When RbAg2PO4 (I-42m) is calculated with r2SCAN, the conventional cell volume is 239.2 Å³ and the number of formula units Z is 2.
We ran SevenNet-l3i5 (machine-learned potential) on Al$_{2}$PAs (R3m) and found that its conventional cell volume (hexagonal axes) is 264.1 Å³ and its number of formula units Z is 3.
When HgIn$_{4}$SeS$_{2}$ (P2/m) is calculated with PET-MAD-S 1.6 (machine-learned potential), the conventional cell volume (Z = 1) is 195.0 Å³.
When Ba3SnNb2O9 (P4/mmm) is calculated with r2SCAN, the conventional cell volume (Z = 1) is 208.8 Å³ and the volume per atom is 13.92 Å³.
We ran GFN1-xTB (tight binding) on Co2Ni2GeSi3 (Pm) and found that its conventional cell volume is 103.6 Å³, its number of formula units Z is 1 and its volume per atom is 12.95 Å³.
When Ti3VPt2Si3 (P3m1) is calculated with r2SCAN, the conventional cell volume is 152.6 Å³ and the number of atoms in the cell is 9.
We ran r2SCAN on GaCo$_{3}$Ta$_{2}$ (P6$_{3}$/mmc) and found that its conventional cell volume (12 atoms) is 163.0 Å³ and its volume per atom is 13.58 Å³.
We ran r2SCAN on GaMn$_{4}$Ta$_{3}$ (P4/mmm) and found that its conventional cell volume (8 atoms) is 116.4 Å³.
We ran PBEsol on In3GaN4 (Cm) and found that its conventional cell volume (32 atoms) is 459.9 Å³.
When Al$_{2}$Ba$_{3}$GeSi (Imm2) is calculated with PET-OMat-S (machine-learned potential), the conventional cell volume is 449.4 Å³ and the number of atoms in the cell is 14.
When PtSn$_{2}$TiS$_{8}$ (Cm) is calculated with r²SCAN+rVV10, the conventional cell volume is 509.8 Å³ and the number of atoms in the cell is 24.
We ran PBEsol on Ag$_{2}$Cu$_{7}$ (P$\bar{3}$1m) and found that its conventional cell volume is 113.7 Å³, its number of formula units Z is 1 and its volume per atom is 12.63 Å³.
When C (R$\bar{3}$m) is calculated with optB88-vdW, the conventional cell volume (hexagonal axes) is 108.9 Å³, the number of atoms in the cell is 12 and the volume per atom is 9.072 Å³.
We ran r²SCAN+U on NiK$_{4}$O$_{4}$ (P4$_{2}$/nmc) and found that its conventional cell volume (18 atoms) is 317.2 Å³.
When Sn$_{2}$In$_{4}$MgTe$_{5}$I$_{4}$ (P3m1) is calculated with r²SCAN+rVV10, the conventional cell volume (16 atoms) is 575.8 Å³.
When RbCsAt$_{2}$ (P4/mmm) is calculated with r2SCAN, the conventional cell volume (4 atoms) is 199.2 Å³.
When CuRhYSi$_{2}$ (I$\bar{4}$m2) is calculated with HSE06, the conventional cell volume (10 atoms) is 160.0 Å³.
When Sm3MgAlS7 (P63) is calculated with r2SCAN, the conventional cell volume (24 atoms) is 521.0 Å³.
We ran LDA on NiPtTi$_{2}$Si$_{2}$ (R3m) and found that its conventional cell volume (hexagonal axes, Z = 3) is 271.0 Å³ and its volume per atom is 15.06 Å³.
We ran r2SCAN on BeHg$_{3}$Te$_{4}$ (R3m) and found that its conventional cell volume (hexagonal axes) is 774.3 Å³ and its number of atoms in the cell is 24.
We ran PBEsol on OsP$_{4}$ (C222$_{1}$) and found that its conventional cell volume (20 atoms) is 308.9 Å³.
When NiAs-type VP (P63/mmc) is calculated with PBE, the conventional cell volume is 53.40 Å³ and the number of formula units Z is 2.
When GaIn$_{2}$NAs$_{2}$ (P3m1) is calculated with r2SCAN, the conventional cell volume is 266.3 Å³, the number of atoms in the cell is 12 and the volume per atom is 22.19 Å³.
We ran r²SCAN+rVV10 on KRbS (Pnma) and found that its conventional cell volume (Z = 4) is 379.8 Å³ and its volume per atom is 31.65 Å³.
When HgAg$_{4}$Ge$_{2}$S$_{7}$ (Cc) is calculated with HSE06, the conventional cell volume is 1291 Å³ and the number of formula units Z is 4.
When Cr$_{2}$N (P6$_{3}$/mmc) is calculated with r2SCAN, the conventional cell volume is 55.12 Å³, the number of formula units Z is 2 and the volume per atom is 9.187 Å³.
We ran PBEsol on Cu$_{2}$AgPSe$_{4}$ (I$\bar{4}$2m) and found that its conventional cell volume (Z = 2) is 340.2 Å³.
We ran HSE06 on Co$_{3}$FeCa$_{2}$Si$_{4}$ (C222) and found that its conventional cell volume is 295.4 Å³ and its number of atoms in the cell is 20.
We ran r2SCAN on LaPdAuSn2 (P21/m) and found that its conventional cell volume is 234.4 Å³ and its number of atoms in the cell is 10.
When Mg$_{3}$PbSeTe$_{3}$ (Pmm2) is calculated with r2SCAN (remark: doubtful: two programs disagree under PBEsol), the conventional cell volume is 280.4 Å³, the number of formula units Z is 1 and the volume per atom is 35.05 Å³.
We ran r2SCAN on SrGe$_{2}$As$_{2}$ (P4$_{2}$mc) and found that its conventional cell volume (Z = 4) is 507.8 Å³.
When K5AsS4Cl2 (Amm2) is calculated with r²SCAN+rVV10, the conventional cell volume (Z = 2) is 733.0 Å³.